DFT results

ZrPN3 in C2/c, at 300 K
functional: r2SCAN
median free path (heat carriers): 58 nm
median speed (heat carriers): 4.5 km/s
median lifetime (heat carriers): 12 ps

β-SeO2 in Pmc21, +1.6% biaxial strain in the (001) plane
functional: rVV10
computed smallest direct gap: 3.316 eV

CuNpF6 in P-1
functional: r2SCAN
energy above hull: 50 meV/atom
cohesive energy: 4.83 eV/atom
density: 5.81 g/cm³
formation energy with spin-orbit coupling: -3.137 eV/atom

SrH4P2O6 in P-1
functional: r2SCAN+rVV10
hole mass (at 20° from [1−10]): 4.0 m_e
hole mass (at 18° from the normal to the bc plane): 10 m_e
hole mass (at 17° from c): 18 m_e

Y3Mn2Sn7 in Cmmm
functional: r2SCAN
sizes of spin moments (with spin-orbit coupling, Mn): 3.36 μB

CoNiPt6 in P4/mmm
functional: r2SCAN
field gradient Vzz (Co): -1.59 ×10²¹ V/m²
field gradient's asymmetry (Co): 0.00
quadrupole coupling size (Co): 16.1 MHz
highest NQR line (Co): 3.45 MHz
field gradient Vzz (Ni): -7.31 ×10²¹ V/m²
field gradient's asymmetry (Ni): 0.00

Sr2PdIn2Sn4 in I4/mmm
functional: r2SCAN
width of hyperbolic range: 0.00 eV
mean interband ε2 from 800 to 2500 nm: 37

CeNCl in R-3m
functional: r2SCAN+rVV10
volume: 20.4 Å³ per atom

La2Rh3IrAs4 in P-4m2
functional: r2SCAN
site moments (Ir): 0.17 μB

Ba2SrAl2Ge2 in Immm
functional: r2SCAN
plasma frequency: 2.11 eV
rms Fermi velocity: 4.14 ×10⁵ m/s
resistivity times mean free path: 46.8 ×10⁻¹⁶ Ω m²
lowest plasma frequency: 0.63 eV
highest plasma frequency: 2.92 eV
resistivity times mean free path along best axis: 25.1 ×10⁻¹⁶ Ω m²

Li2SrNpSe4 in P2/m
functional: r2SCAN
sizes of spin moments (with spin-orbit coupling, Np): 2.91 μB

Pd4InSi in Pmc2_1
functional: r2SCAN
shear modulus: 40 GPa
Young's modulus: 108 GPa

Na5LiB6O12 in C2
functional: r2SCAN
density: 3.17 g/cm³
energy above competing phases: 78 meV/atom

CsIrP in P4/nmm
functional: r2SCAN+rVV10
net spin moment (with spin-orbit coupling): 0.22 μB per formula unit

MgHgS2 in Pmc21
functional: r2SCAN
gap slope with pressure: 46.4 meV/GPa
computed gap slope with log volume: -2.71 eV
computed least direct gap slope with log volume: -2.71 eV
hydrostatic bulk modulus: 58.5 GPa

amorphous HfSiO (atomic ratio Hf:Si:O = 16.7:16.7:66.7), Ti on the Hf site, mean over sites
functional: HSE06
remark: this method missed its lab check; a learned potential made the glass
vertical level above valence band (charge -2 to -1): 4.35 eV
vertical level below conduction band (charge -2 to -1): 1.59 eV

Ag2(BF4)F2 in Pmc21
functional: r2SCAN
electrons per atom (filled shells, Ag 4d): 9.6
band centre from the Fermi level (filled shells, Ag 4d): -2.04 eV
electrons per atom (filled shells, B 2p): 0.8
band centre from the Fermi level (filled shells, B 2p): -7.12 eV
electrons per atom (filled shells, F 2p): 5.6
band centre from the Fermi level (filled shells, F 2p): -4.65 eV

In2(SO4)3·5H2O in P-1
functional: r2SCAN+rVV10
bulk modulus: 33 GPa

InAl2Ga2N3As2 in Cm
functional: SevenNet-l3i5 (machine-learned potential)
remark: without LO-TO splitting
highest zone-center phonon frequency: 561 cm⁻¹

inverse spinel NiAl2O4 in Imma, neutral Li interstitial, 28-atom cell
functional: PBEsol+DMFT
largest lasting moment of a d shell in the paramagnet: 1.864 μB
largest instantaneous moment of a d shell: 1.902 μB

KSrFeAmO6 in F-43m
functional: r2SCAN+U
sizes of spin moments (with spin-orbit coupling, Fe): 3.80 μB
sizes of spin moments (with spin-orbit coupling, Am): 3.30 μB
net spin moment (with spin-orbit coupling): 7.86 μB per formula unit

Rh7Sn3B2 in Cmmm
functional: r2SCAN
electrons per atom (filled shells, Rh 4d): 8.4
band centre from the Fermi level (filled shells, Rh 4d): -2.94 eV
electrons per atom (filled shells, Sn 5s): 1.3
band centre from the Fermi level (filled shells, Sn 5s): -8.56 eV
electrons per atom (filled shells, Sn 5p): 2.4
band centre from the Fermi level (filled shells, Sn 5p): -4.42 eV

Hf2Ti2P in P-3m1
functional: LAK
volume: 19.9 Å³ per atom

α-Ti3SiC2
functional: r2SCAN
mean phonon frequency (Ti): 302 cm-1
mean phonon frequency (Si): 225 cm-1
mean phonon frequency (C): 605 cm-1

Heusler Pd2HfIn
functional: r2SCAN+rVV10, corrected for spin-orbit coupling
formation energy: -0.75 eV per atom

Ag3TeSe3Br in R3m
functional: r2SCAN+rVV10
hole mass (in the ab plane): 0.95 m_e
hole mass (along c): 0.81 m_e

RbCeCdTe3 in Cmcm
functional: r2SCAN+rVV10 shifted to the HSE06 gap
computed onset above band gap: 0.84 eV
onset of direct absorption at 10 per μm: 3.74 eV
direct absorption at 589 nm: 0.00 per μm
efficiency of an ideal solar cell 0.5 μm thick by direct absorption: 3.1 %

α-Ti in P6_3/mmc, (11-20) surface plane
functional: r2SCAN
work function: 3.22 eV
experiment: Ti (P63/mmc): work function 4.33 eV (clean surface in vacuum)

YCuIn in P-62m
functional: r2SCAN+rVV10
bulk modulus: 86 GPa

CaSi(BO3)2 in R-3, P on the Si site, in the growth that favours it most
functional: r2SCAN with HSE06 band edges
formation energy with Fermi level at valence band top (charge +1): -1.84 eV
formation energy with Fermi level at valence band top (charge 0): 4.29 eV
formation energy with Fermi level at valence band top (charge -1): 8.87 eV

hexagonal GdCu5, 155Gd Mössbauer spectrum
functional: r2SCAN
isomer shift against a source in SmPd3 (Gd): 0.28 mm/s
quadrupole coupling (Gd): 5.19 mm/s
field gradient Vzz (Gd): 11.8 ×10²¹ V/m²
field gradient's asymmetry (Gd): 0.00

RbCo2SnCl8 in R-3
functional: r2SCAN+U+rVV10
net magnetic moment: 0.42 μB per atom